DFT results

Within r2SCAN+U+rVV10, Cl₆K₂MnTl₂ (C2/m) is found to have an effective mass of electrons along the crystallographic b axis of 0.97 m_e, an electron mass 12° off the a-axis of 2.0 m_e and a conduction-band effective mass at 12° from the normal to the (001) plane of 4.2 m_e.